First-principles data

According to HSE06+SOC, holes in IrGeP in Pmn21 has a Seebeck coefficient at 600 K (doping 1e+18 per cm³) of 433 μV/K, a Seebeck coefficient at 600 K (doping 1e+19 per cm³) of 335 μV/K, a Seebeck coefficient at 600 K (doping 1e+20 per cm³) of 208 μV/K and a Seebeck coefficient at 600 K (doping 1e+21 per cm³) of 120 μV/K. At the r2SCAN+rVV10 level, HgGe$_{4}$I$_{8}$ in No. 12 shows a formation energy of -0.21 eV per atom. According to r2SCAN, AgZn$_{2}$GaSe$_{4}$ (silver zinc gallium selenide) in No. 121 has a lattice thermal conductivity along a at 300 K by the Boltzmann equation in r2SCAN of 3.20 W/(m K), a lattice thermal conductivity along b at 300 K by the Boltzmann equation in r2SCAN of 3.20 W/(m K), a lattice thermal conductivity along c at 300 K by the Boltzmann equation in r2SCAN of 3.00 W/(m K), a free path beyond which half of the heat is carried at 300 K by the Boltzmann equation in r2SCAN of 68.2 nm, a mean lattice thermal conductivity with one isotope of each element at 300 K by the Boltzmann equation in r2SCAN of 3.17 W/(m K) and a share of the heat-carrying phonons' scattering that is by four-phonon collisions at 300 K by the Boltzmann equation in r2SCAN of 21.0 %. At the r2SCAN level, BeSnN$_{2}$ (beryllium tin nitride) in No. 33 shows a static dielectric constant of 11.5. According to r2SCAN, K$_{2}$Tl$_{2}$Al$_{3}$Si$_{3}$O$_{12}$Cl (110) in No. 195 (remark: perhaps lowered by a distortion) has a surface energy of 1.04 J/m². At the r2SCAN+U level, KBaMnO$_{4}$ (potassium barium manganese oxide) in No. 62 shows a Curie temperature of 2.8 K, a mean field temperature of 4.3 K, a Curie Weiss temperature of 4.3 K and a magnon bandwidth of 2.5 meV. At the r2SCAN+SOC level, valence-band holes in Ga$_{4}$SnO$_{7}$ (gallium tin oxide) in No. 31 shows a highest power factor over relaxation time (300 K) of 12 ×10¹⁰ W/(m K² s), a highest power factor over relaxation time (600 K) of 20 ×10¹⁰ W/(m K² s) and a highest power factor over relaxation time (900 K) of 21 ×10¹⁰ W/(m K² s). At the r2SCAN+rVV10 level, silicon tetrafluoride (SiF$_{4}$) in No. 217 shows a mean phonon frequency (Si) of 610 cm-1 and a mean phonon frequency (F) of 343 cm-1.